r2SCAN meta-GGA predicts that tetragonal ZnIn2SnP4 (P-42m) has a unit cell volume (Z = 1) of 193.2 Å³ and a volume per atom of 24.15 Å³.
DFT (PBEsol) predicts that trigonal Ba3CaTa2O9 (P-3m1) has a unit cell volume of 217.0 Å³, a number of atoms in the cell of 15 and a volume per atom of 14.46 Å³.
SevenNet-l3i5 (machine-learned potential) predicts that ZnSnN2 (P3m1) has a unit-cell volume (4 atoms) of 56.47 Å³ and a volume per atom of 14.12 Å³.
PET-OMat-S (machine-learned potential) predicts that rhombohedral Na2BiSbO6 (R3) has a conventional cell volume (hexagonal axes, 30 atoms) of 431.4 Å³.
r2SCAN+rVV10 predicts that hexagonal NaNbTe2 (P63/mmc) has a unit cell volume (8 atoms) of 200.4 Å³.
DFT (PBEsol) predicts that monoclinic Y4Te3SeF4 (Cm) has a unit-cell volume (Z = 2) of 549.2 Å³.
vdW-DF3-opt2 gives chalcopyrite AgAlS2 (I-42d) a conventional cell volume (16 atoms) of 337.8 Å³.
r2SCAN meta-GGA gives rhombohedral RbScTe2 (R-3m) a cell volume (hexagonal axes) of 411.8 Å³, a number of atoms in the cell of 12 and a volume per atom of 34.32 Å³.
r2SCAN+rVV10 gives FrPdPo (C2/m) a volume of the conventional unit cell (Z = 4) of 448.8 Å³.
r2SCAN meta-GGA gives AlSiS3 (P-31m) a unit cell volume of 192.8 Å³ and a number of atoms in the cell of 10.
revPBE+D3 predicts that 1T-NiTe2 (P-3m1) (remark: D3 may have made this false) has a cell volume of 63.54 Å³, a number of formula units Z of 1 and a volume per atom of 21.18 Å³.
r2SCAN meta-GGA gives NdMn12 (I-4m2) a volume of the conventional unit cell of 425.9 Å³ and a number of atoms in the cell of 26.
MACE-MPA-0 (machine-learned potential) gives hexagonal Rh3Sn (P63/mmc) a volume of the conventional unit cell of 123.5 Å³ and a number of atoms in the cell of 8.
CHGNet 0.3.0 (machine-learned potential) predicts that orthorhombic ordered In0.75Al0.25P0.75As0.25 (Amm2) has a conventional cell volume (16 atoms) of 407.6 Å³.
HSE06 hybrid DFT gives orthorhombic ordered Sn0.5Ge0.5O2 (Cmmm) a cell volume V (12 atoms) of 127.5 Å³.
r2SCAN-L predicts that tetragonal YSc2AlC (P4/mmm) has a cell volume (Z = 1) of 98.73 Å³ and a volume per atom of 19.75 Å³.